We ran SevenNet-l3i5 (machine-learned potential) on SnWO5 (Cc) and found that its cell volume V (28 atoms) is 352.7 Å³. When hexagonal C2Cr4GaIn (P-6m2, #187) is calculated with r2SCAN meta-GGA, the unit cell volume is 101.4 Å³, the number of formula units Z is 1 and the volume per atom is 12.67 Å³. When BC8 C is calculated with CHGNet 0.3.0 (machine-learned potential), the volume of the conventional unit cell is 89.33 Å³ and the number of atoms in the cell is 16. We ran DFT (PBEsol) on K2Ag2SiGeO6 (C2) and found that its cell volume is 352.7 Å³ and its number of formula units Z is 2. We ran r2SCAN meta-GGA on rhombohedral Ag2Mg7Sr3 (R-3m, #166) and found that its volume of the conventional unit cell (hexagonal axes, Z = 3) is 1003 Å³. We ran r2SCAN meta-GGA on rhombohedral BO3Sb (R3c, #161) and found that its unit cell volume (hexagonal axes, Z = 6) is 424.2 Å³. We ran DFT (PBEsol) on Rh2NbGa (I4/mmm) and found that its cell volume (8 atoms) is 115.8 Å³. When monoclinic Cl2OTa (C2/m, #12) is calculated with r²SCAN+rVV10, the unit-cell volume is 318.2 Å³ and the number of formula units Z is 4. We ran DFT (PBEsol) on L10 AuCu (P4/mmm, #123) and found that its unit cell volume is 28.35 Å³ and its number of formula units Z is 1. We ran DFT-LDA on cubic Au (Fm-3m, #225) and found that its unit cell volume is 66.71 Å³, its number of atoms in the cell is 4 and its volume per atom is 16.68 Å³. We ran PET-OMAD-S (machine-learned potential) on monoclinic CdMg2Se4Te2Zn3 (Cm, #8) and found that its unit cell volume is 636.9 Å³ and its number of formula units Z is 2. We ran HSEsol+SOC on Ag2Au (I4/mmm) and found that its unit cell volume (6 atoms) is 100.6 Å³. When Zr3V2NbN6 (P3m1) is calculated with MACE-MPA-0 (machine-learned potential), the cell volume is 130.5 Å³ and the number of atoms in the cell is 12. We ran r2SCAN meta-GGA on tetragonal SrTe3 (P-421m, #113) and found that its unit cell volume (8 atoms) is 269.5 Å³. We ran DFT (PBEsol) on trigonal CaIrO6Rh (P-31m, #162) and found that its volume of the conventional unit cell is 226.6 Å³ and its number of formula units Z is 2. We ran r2SCAN meta-GGA on cubic AlRu7 (Fm-3m, #225) and found that its volume of the unit cell is 435.1 Å³, its number of atoms in the cell is 32 and its volume per atom is 13.60 Å³.